DFT results

Q: What does r²SCAN give for Pt3Ba2O8 (R-3m)?
A: The electrons per atom (filled shells, Ba 5p) is 5.8, the band centre from the valence band top (filled shells, Ba 5p) is -11.99 eV, the electrons per atom (filled shells, Pt 5d) is 7.6, the band centre from the valence band top (filled shells, Pt 5d) is -4.45 eV, the electrons per atom (filled shells, O 2p) is 4.9 and the band centre from the valence band top (filled shells, O 2p) is -4.22 eV.

Task: estimate the r²SCAN+rVV10 result for C10H12O3 (P-1).
Answer: electrons per atom (filled shells, C 2p) 2.8, band centre from the valence band top (filled shells, C 2p) -4.85 eV, electrons per atom (filled shells, H 1s) 0.7, band centre from the valence band top (filled shells, H 1s) -5.38 eV, electrons per atom (filled shells, O 2p) 4.5 and band centre from the valence band top (filled shells, O 2p) -4.85 eV

Q: What does r²SCAN give for SnGaIrCa (C2/m)?
A: The electrons per atom (filled shells, Sn 5s) is 1.5, the band centre from the Fermi level (filled shells, Sn 5s) is -7.73 eV, the electrons per atom (filled shells, Sn 5p) is 2.9 and the band centre from the Fermi level (filled shells, Sn 5p) is -3.34 eV.

Q: What does r²SCAN give for Mo3WNb4 (P4/mmm)?
A: The electrons per atom (filled shells, Nb 4d) is 4.2, the band centre from the Fermi level (filled shells, Nb 4d) is -2.11 eV, the electrons per atom (filled shells, W 5d) is 4.9, the band centre from the Fermi level (filled shells, W 5d) is -2.07 eV, the electrons per atom (filled shells, Mo 4d) is 5.3 and the band centre from the Fermi level (filled shells, Mo 4d) is -1.98 eV.

Task: estimate the r²SCAN+rVV10 result for CaBr4 (P-1).
Answer: electrons per atom (filled shells, Br 4p) 5.4 and band centre from the valence band top (filled shells, Br 4p) -1.73 eV

Task: estimate the r²SCAN+rVV10 result for RhAgTe4 (P2/m).
Answer: electrons per atom (filled shells, Ag 4d) 9.7, band centre from the Fermi level (filled shells, Ag 4d) -5.12 eV, electrons per atom (filled shells, Rh 4d) 8.3, band centre from the Fermi level (filled shells, Rh 4d) -2.88 eV, electrons per atom (filled shells, Te 5s) 1.9 and band centre from the Fermi level (filled shells, Te 5s) -11.61 eV

Q: What does r²SCAN+rVV10 give for C12H18CdN10O10P2 (P-1)?
A: The electrons per atom (filled shells, O 2p) is 5.1, the band centre from the valence band top (filled shells, O 2p) is -2.90 eV, the electrons per atom (filled shells, N 2p) is 3.4, the band centre from the valence band top (filled shells, N 2p) is -4.00 eV, the electrons per atom (filled shells, H 1s) is 0.5 and the band centre from the valence band top (filled shells, H 1s) is -6.24 eV.

Q: What does r²SCAN+rVV10 give for Cu2HfCl6 (C2/c)?
A: The electrons per atom (filled shells, Cu 3d) is 9.8, the band centre from the valence band top (filled shells, Cu 3d) is -1.08 eV, the electrons per atom (filled shells, Hf 5d) is 2.4, the electrons per atom (filled shells, Cl 3p) is 5.4 and the band centre from the valence band top (filled shells, Cl 3p) is -4.02 eV.

Q: What does r²SCAN give for AgB3O5 (Pna2_1)?
A: The electrons per atom (filled shells, Ag 4d) is 9.9, the band centre from the valence band top (filled shells, Ag 4d) is -1.36 eV, the electrons per atom (filled shells, B 2p) is 1.1, the band centre from the valence band top (filled shells, B 2p) is -6.32 eV, the electrons per atom (filled shells, O 2p) is 4.9 and the band centre from the valence band top (filled shells, O 2p) is -4.24 eV.

Q: What does r²SCAN give for W2Ru5SiB2 (P4/mbm)?
A: The electrons per atom (filled shells, W 5d) is 4.7, the band centre from the Fermi level (filled shells, W 5d) is -3.40 eV, the electrons per atom (filled shells, Ru 4d) is 7.3, the band centre from the Fermi level (filled shells, Ru 4d) is -3.70 eV, the electrons per atom (filled shells, Si 3p) is 2.6 and the band centre from the Fermi level (filled shells, Si 3p) is -5.09 eV.

Task: estimate the r²SCAN result for InTaHf2 (P4/mmm).
Answer: electrons per atom (filled shells, In 5p) 2.4 and band centre from the Fermi level (filled shells, In 5p) -2.54 eV

Task: estimate the r²SCAN result for Ga5Ni2Sr (Immm).
Answer: electrons per atom (filled shells, Ni 3d) 8.9, band centre from the Fermi level (filled shells, Ni 3d) -2.18 eV, electrons per atom (filled shells, Ga 4s) 1.2, band centre from the Fermi level (filled shells, Ga 4s) -6.45 eV, electrons per atom (filled shells, Ga 4p) 2.3 and band centre from the Fermi level (filled shells, Ga 4p) -3.48 eV

Task: estimate the r²SCAN+rVV10 result for SnCuLaTeSe2 (Cmcm).
Answer: electrons per atom (filled shells, La 5d) 1.9, electrons per atom (filled shells, La 4f) 0.2, band centre from the valence band top (filled shells, La 4f) -1.43 eV, electrons per atom (filled shells, Cu 3d) 9.8, band centre from the valence band top (filled shells, Cu 3d) -2.15 eV and electrons per atom (filled shells, Sn 5s) 1.9

Q: What does r²SCAN+rVV10 give for BiNd2N (P4/nmm)?
A: The electrons per atom (filled shells, N 2p) is 4.0 and the band centre from the Fermi level (filled shells, N 2p) is -2.77 eV.

Task: estimate the r²SCAN+rVV10 result for C14H22Cl4N2NiO10 (P-1).
Answer: electrons per atom (filled shells, N 2p) 2.8, band centre from the valence band top (filled shells, N 2p) -4.93 eV, electrons per atom (filled shells, H 1s) 0.5, band centre from the valence band top (filled shells, H 1s) -6.15 eV, electrons per atom (filled shells, Ni 3d) 8.2 and band centre from the valence band top (filled shells, Ni 3d) -1.12 eV

Q: What does r²SCAN give for Pt3LaGe2 (C2/m)?
A: The electrons per atom (filled shells, Ge 4s) is 1.4, the band centre from the Fermi level (filled shells, Ge 4s) is -9.42 eV, the electrons per atom (filled shells, Ge 4p) is 2.8 and the band centre from the Fermi level (filled shells, Ge 4p) is -4.12 eV.